DFT results

AlTe in P-3m1 by r2SCAN+rVV10 -> ratio of bulk to shear moduli (K/G) 1.66, longitudinal wave velocity 3.28 km s⁻¹, transverse speed of sound 1.90 km s⁻¹, v_m 2.10 km s⁻¹, Debye temperature θ_D 199 K, minimum lattice contribution to the thermal conductivity 0.40 W/(m·K)
ErNi4Au in F-43m by DFT-r2SCAN (remark: metallic, and in good metals electrons carry most of the heat) -> ratio of bulk to shear moduli (K/G) 2.20, longitudinal wave velocity 4.68 km s⁻¹, transverse speed of sound 2.49 km s⁻¹, v_m 2.78 km s⁻¹, Debye temperature θ_D 347 K, minimum lattice contribution to the thermal conductivity 0.94 W/(m·K)